Computed values

TaMo2B6 (P6/mmm) / DFT (PBEsol) / volume of the conventional unit cell (9 atoms): 79.03 Å³
tetragonal LuGa3 (#139) / DFT (PBEsol) / volume of the conventional unit cell (Z = 8): 584.1 Å³
hexagonal HfTiSi (#189) / PET-OMat-S (machine-learned potential) / volume of the conventional unit cell (9 atoms): 155.5 Å³
BaSrHfPbO6 (F-43m) / SevenNet-l3i5 (machine-learned potential) / volume of the conventional unit cell (Z = 4): 610.8 Å³ / volume per atom: 15.27 Å³